Computed values

| Compound | Space group | Functional | Result |
|---|---|---|---|
| MnLaN₃ | Cmcm | r2SCAN | unit cell volume (Z = 4) 267.0 Å³ |
| MoTa₃C₄ | Pm-3m | PET-MAD-S 1.6 (machine-learned potential) | unit cell volume (8 atoms) 87.24 Å³ |
| Th₄N₂Bi₂SO | C222 | r2SCAN | unit cell volume 469.8 Å³; number of formula units Z 2; volume per atom 23.49 Å³ |
| ordered Zr₁.₅Ti₀.₅InC | P3m1 | SevenNet-l3i5 (machine-learned potential) | unit cell volume (8 atoms) 143.0 Å³ |
| Pd3Te2 | R32 | LDA | unit cell volume (hexagonal axes, Z = 3) 303.8 Å³; volume per atom 20.25 Å³ |
| ZnSc₃O | Pm-3m | LDA | unit cell volume 77.73 Å³; number of atoms in the cell 5 |
| Co₂MnScGe₂ | Pmn2₁ | r2SCAN | unit cell volume (Z = 2) 173.9 Å³ |
| UIn₂NaBr₆ | R3 | r2SCAN+U | unit cell volume (hexagonal axes, Z = 3) 1095 Å³; volume per atom 36.50 Å³ |